Calculations on Co1 In4 Ir1 (space group I422) with PBEsol+DMFT yield an electronic specific-heat coefficient γ of 11.790 mJ/(mol K²).

With PBEsol+DMFT, we obtain for Ca1 Mn2 P2 (space group I4/mmm) ((001)-plane biaxial strain: +1%) an electronic specific-heat coefficient γ of 43.615 mJ/(mol K²).

With PBEsol+DMFT, we obtain for Cu2 Ni3 Ru1 (space group P3m1) an electronic specific-heat coefficient γ of 37.650 mJ/(mol K²).

Calculations on TaRuAl (space group I4mm) with PBEsol+DMFT yield an electronic specific-heat coefficient γ of 2.937 mJ/(mol K²).

With PBEsol+DMFT, we obtain for Ge1 Nb1 (space group Immm) an electronic specific-heat coefficient γ of 1.424 mJ/(mol K²).

Calculations on D019 Fe$_3$Ga (space group P6$_3$/mmc) ((0001)-plane biaxial strain: +1.5%) with PBEsol+DMFT yield an electronic specific-heat coefficient γ of 92.68 mJ/(mol K²).

Calculations on Z-phase TaCrN (space group P4/nmm) ((001)-plane biaxial strain: -0.75%) with PBEsol+DMFT yield an electronic specific-heat coefficient γ of 2.517 mJ/(mol K²).

Calculations on Cd2 Co1 (space group Fddd) with PBEsol+DMFT yield an electronic specific-heat coefficient γ of 34.68 mJ/(mol K²).

Calculations on Co2 Hf4 Ni1 Pt1 (space group P$\bar{1}$) ((2,2) superlattice) with PBEsol+DMFT yield an electronic specific-heat coefficient γ of 12.888 mJ/(mol K²).

With PBEsol+DMFT, we obtain for Cu2 S3 (space group R$\bar{3}$m) an electronic specific-heat coefficient γ of 7.265 mJ/(mol K²).

Calculations on Al1 C2 Fe6 Sn1 (space group I4/mmm) with PBEsol+DMFT yield an electronic specific-heat coefficient γ of 118.2 mJ/(mol K²).

With PBEsol+DMFT, we obtain for Co2Ga2Se5 (space group P-3m1) an electronic specific-heat coefficient γ of 45.414 mJ/(mol K²).

Calculations on Ni2 Si2 Ta1 (space group I4/mmm) with PBEsol+DMFT yield an electronic specific-heat coefficient γ of 4.895 mJ/(mol K²).

With PBEsol+DMFT, we obtain for Nb2 S8 Ta1 Zr1 (space group P3m1) an electronic specific-heat coefficient γ of 23.83 mJ/(mol K²).

With PBEsol+DMFT, we obtain for As2 Hf6 Mn1 (space group P$\bar{6}$2m) an electronic specific-heat coefficient γ of 35.280 mJ/(mol K²).

With PBEsol+DMFT, we obtain for Ta4VNi (space group Amm2) an electronic specific-heat coefficient γ of 17.946 mJ/(mol K²).

Calculations on CoAl12 (space group Im-3) with PBEsol+DMFT yield an electronic specific-heat coefficient γ of 14.43 mJ/(mol K²).

With PBEsol+DMFT, we obtain for Mo1 Ni1 Ru1 (space group P2$_1$/m) an electronic specific-heat coefficient γ of 7.212 mJ/(mol K²).

Calculations on Co1 Ir1 Ni2 Si8 (space group R$\bar{3}$m) (under 6 GPa) with PBEsol+DMFT yield an electronic specific-heat coefficient γ of 5.47 mJ/(mol K²).

With PBEsol+DMFT, we obtain for a (101) thin film of Ba1 Co2 Si2 (slab thickness of about 11 Å, indexed in the ordered cell, Si atoms nearest the surface replaced with Ge) an electronic specific-heat coefficient γ of 16.040 mJ/(mol K²).

With PBEsol+DMFT, we obtain for ε-titanium monoxide (TiO) ((0001)-plane biaxial strain: +4.5%) an electronic specific-heat coefficient γ of 0.816 mJ/(mol K²).

With PBEsol+DMFT, we obtain for Co1 Pt1 Si2 Sr2 (space group P$\bar{4}$m2) an electronic specific-heat coefficient γ of 9.480 mJ/(mol K²).

Calculations on Cu1 Fe1 Ga2 Ir2 Ti2 (space group P$\bar{4}$m2) ((001)-plane biaxial strain: -0.5%) with PBEsol+DMFT yield an electronic specific-heat coefficient γ of 24.832 mJ/(mol K²).

With PBEsol+DMFT, we obtain for NiAs-type niobium monosulfide (NbS) (space group P6$_3$/mmc) (atoms initially in the NiAs-type arrangement) an electronic specific-heat coefficient γ of 3.584 mJ/(mol K²).